Computed values

Task: estimate the HSE06 hybrid DFT result for K2VI5 (C2).
Answer: sizes of the largest moments within atomic spheres (V) 1.97 μB

Task: estimate the HSE06 hybrid DFT result for Rb2HgNiF6 (Fm-3m, #225).
Answer: sizes of the largest moments within atomic spheres (Ni) 1.75 μB

Task: estimate the HSE06 hybrid DFT result for TiIBr (Pmn21, #31).
Answer: sizes of the largest moments within atomic spheres (Ti) 1.61 μB

Q: What does HSE06 hybrid DFT give for Cu2PS5 (P1, #1)?
A: The sizes of the largest moments within atomic spheres (Cu) is 0.44 μB.

Q: What does HSE06 hybrid DFT give for Ba3Mn2ScO9 (P63/mmc, #194)?
A: The sizes of the largest moments within atomic spheres (Mn) is 2.53 μB and the sizes of the largest moments within atomic spheres (O) is 0.18 μB.

Task: estimate the HSE06 hybrid DFT result for Ba3Mn2WO9 (P-3m1).
Answer: sizes of the largest moments within atomic spheres (Mn) 3.57 μB

Task: estimate the HSE06 hybrid DFT result for AcCrAsO6 (C2).
Answer: sizes of the largest moments within atomic spheres (Cr) 1.68 μB

Task: estimate the HSE06 hybrid DFT result for CaLa2VO6 (R-3, #148).
Answer: sizes of the largest moments within atomic spheres (V) 0.79 μB

Task: estimate the HSE06 hybrid DFT result for RbNiRhCl6 (P312, #149).
Answer: sizes of the largest moments within atomic spheres (Ni) 1.69 μB

Task: estimate the HSE06 hybrid DFT result for KU2O6 (F-43m, #216).
Answer: sizes of the largest moments within atomic spheres (U) 0.89 μB

Q: What does HSE06 hybrid DFT give for SrCaCoF7 (Pnma, #62)?
A: The sizes of the largest moments within atomic spheres (Co) is 3.18 μB and the sizes of the largest moments within atomic spheres (F) is 0.14 μB.

Q: What does HSE06 hybrid DFT give for KBaMoF6 (P-31c, #163)?
A: The sizes of the largest moments within atomic spheres (Mo) is 1.74 μB.

Q: What does HSE06 hybrid DFT give for Rb3Ag2MnCl9 (P-3m1, #164)?
A: The sizes of the largest moments within atomic spheres (Mn) is 4.21 μB.

Q: What does HSE06 hybrid DFT give for Ag2IrF6 (P42/mnm, #136)?
A: The sizes of the largest moments within atomic spheres (Ir) is 0.54 μB.

Q: What does HSE06 hybrid DFT give for Tl2MnCl2F2 (I4/mmm)?
A: The sizes of the largest moments within atomic spheres (Mn) is 4.31 μB.

Task: estimate the HSE06 hybrid DFT result for Sr3Mn2O6 (R-3c, #167).
Answer: sizes of the largest moments within atomic spheres (Mn) 4.21 μB

Q: What does HSE06 hybrid DFT give for Na3MnCr3O8 (R-3m, #166)?
A: The sizes of the largest moments within atomic spheres (Mn) is 2.71 μB and the sizes of the largest moments within atomic spheres (Cr) is 2.47 μB.

Measurements on LaVO3 (distorted perovskite) find an ordered moment of 1.3 μB (for V, 4.2 K, neutron diffraction).
Task: estimate the HSE06 hybrid DFT result for lanthanum vanadite (Imma, #74).
Answer: sizes of the largest moments within atomic spheres (V) 1.50 μB

Q: What does HSE06 hybrid DFT give for CuNi2Ti3(PO4)6 (P1, #1)?
A: The sizes of the largest moments within atomic spheres (Ni) is 1.77 μB and the sizes of the largest moments within atomic spheres (Cu) is 0.82 μB.

Q: What does HSE06 hybrid DFT give for CaFe2AmO6 (P21, #4)?
A: The sizes of the largest moments within atomic spheres (Am) is 4.66 μB and the sizes of the largest moments within atomic spheres (Fe) is 3.95 μB.

Task: estimate the HSE06 hybrid DFT result for CsAgNiCl6 (P312, #149).
Answer: sizes of the largest moments within atomic spheres (Ni) 1.69 μB, sizes of the largest moments within atomic spheres (Ag) 0.63 μB and sizes of the largest moments within atomic spheres (Cl) 0.23 μB

Task: estimate the HSE06 hybrid DFT result for Rb3LiMn2Br8 (P-3m1, #164).
Answer: sizes of the largest moments within atomic spheres (Mn) 4.37 μB

Q: What does HSE06 hybrid DFT give for BaCeNiS3 (Cmcm, #63)?
A: The sizes of the largest moments within atomic spheres (Ce) is 0.97 μB and the sizes of the largest moments within atomic spheres (Ni) is 0.92 μB.

Q: What does HSE06 hybrid DFT give for Tl2SrUF8 (Pmmm, #47)?
A: The sizes of the largest moments within atomic spheres (U) is 1.69 μB.